Simulation summary

Crystal & Symmetry & Theory & Remark & Result \\
\hline
HfSnO4 & I-4m2 & r2SCAN & - & maximum phonon frequency 797 1/cm; ω_LO,max at Γ 763 1/cm; average phonon frequency ⟨ω⟩ 368 1/cm; Debye temperature θ_D from the average phonon frequency 705 K; largest gap in the vibrational density of states (VDOS) 56 1/cm; vibrational energy at 0 K 68.4 meV atom⁻¹ \\
Ag3In2(PO4)3 & C2/c & r2SCAN & - & maximum phonon frequency 1151 1/cm; ω_LO,max at Γ 1150 1/cm; average phonon frequency ⟨ω⟩ 418 1/cm; Debye temperature θ_D from the average phonon frequency 801 K; largest gap in the vibrational density of states (VDOS) 319 1/cm; vibrational energy at 0 K 77.7 meV atom⁻¹ \\
SrScO(AsO4) & C2/c & r2SCAN & - & maximum phonon frequency 878 1/cm; ω_LO,max at Γ 875 1/cm; average phonon frequency ⟨ω⟩ 367 1/cm; Debye temperature θ_D from the average phonon frequency 704 K; largest gap in the vibrational density of states (VDOS) 53 1/cm; vibrational energy at 0 K 68.2 meV atom⁻¹ \\
AgZnPS4 & I-4 & r2SCAN & - & maximum phonon frequency 562 1/cm; ω_LO,max at Γ 562 1/cm; average phonon frequency ⟨ω⟩ 235 1/cm; Debye temperature θ_D from the average phonon frequency 451 K; largest gap in the vibrational density of states (VDOS) 70 1/cm; vibrational energy at 0 K 43.7 meV atom⁻¹ \\
CuCo4InSe8 & F-43m & r2SCAN & - & maximum phonon frequency 294 1/cm; ω_LO,max at Γ 294 1/cm; average phonon frequency ⟨ω⟩ 188 1/cm; Debye temperature θ_D from the average phonon frequency 361 K; largest gap in the vibrational density of states (VDOS) 13 1/cm; vibrational energy at 0 K 35.0 meV atom⁻¹ \\
Ba2TaVO6 & I4/mmm & r2SCAN+U & - & maximum phonon frequency 791 1/cm; average phonon frequency ⟨ω⟩ 314 1/cm; Debye temperature θ_D from the average phonon frequency 602 K; largest gap in the vibrational density of states (VDOS) 65 1/cm; vibrational energy at 0 K 58.4 meV atom⁻¹; c_V(298 K) 0.334 J g⁻¹ K⁻¹ \\
Ag2NiSnF8 & P2/m & r2SCAN+U & - & maximum phonon frequency 606 1/cm; ω_LO,max at Γ 606 1/cm \\
CoMn3O8 & R-3m & r2SCAN+U+rVV10 & - & maximum phonon frequency 695 1/cm; ω_LO,max at Γ 695 1/cm; average phonon frequency ⟨ω⟩ 447 1/cm; Debye temperature θ_D from the average phonon frequency 857 K; largest gap in the vibrational density of states (VDOS) 0 1/cm; vibrational energy at 0 K 83.0 meV atom⁻¹ \\
BaSr2AlO4F & I4/mcm & r2SCAN & - & maximum phonon frequency 797 1/cm; ω_LO,max at Γ 796 1/cm; average phonon frequency ⟨ω⟩ 294 1/cm; Debye temperature θ_D from the average phonon frequency 565 K; largest gap in the vibrational density of states (VDOS) 170 1/cm; vibrational energy at 0 K 54.7 meV atom⁻¹ \\
InAlRuO6 & P-31c & r2SCAN & may be too low, without LO-TO splitting & maximum phonon frequency 740 1/cm \\
Sr3ScP3 & Pnma & r2SCAN+rVV10 & - & maximum phonon frequency 365 1/cm; ω_LO,max at Γ 365 1/cm; average phonon frequency ⟨ω⟩ 175 1/cm; Debye temperature θ_D from the average phonon frequency 336 K; largest gap in the vibrational density of states (VDOS) 15 1/cm; vibrational energy at 0 K 32.6 meV atom⁻¹ \\
Ba2BiF8 & Imm2 & r2SCAN & may be too low, without LO-TO splitting & maximum phonon frequency 444 1/cm \\
Zr9Co7In14 & Fm-3m & r2SCAN & - & maximum phonon frequency 239 1/cm; average phonon frequency ⟨ω⟩ 141 1/cm; Debye temperature θ_D from the average phonon frequency 270 K; largest gap in the vibrational density of states (VDOS) 0 1/cm; vibrational energy at 0 K 26.2 meV atom⁻¹; c_V(298 K) 0.252 J g⁻¹ K⁻¹ \\
K2AlF5·H2O & Cmcm & r2SCAN & - & maximum phonon frequency 3639 1/cm; ω_LO,max at Γ 3639 1/cm; average phonon frequency ⟨ω⟩ 544 1/cm; Debye temperature θ_D from the average phonon frequency 1043 K; largest gap in the vibrational density of states (VDOS) 1870 1/cm; vibrational energy at 0 K 101.1 meV atom⁻¹ \\
marcasite CrSb2 & - & r2SCAN & may be too low, without LO-TO splitting & maximum phonon frequency 262 1/cm \\
B19 TiAu & Pmma & r2SCAN & - & maximum phonon frequency 234 1/cm; average phonon frequency ⟨ω⟩ 140 1/cm; Debye temperature θ_D from the average phonon frequency 269 K; largest gap in the vibrational density of states (VDOS) 0 1/cm; vibrational energy at 0 K 26.1 meV atom⁻¹; c_V(298 K) 0.195 J g⁻¹ K⁻¹ \\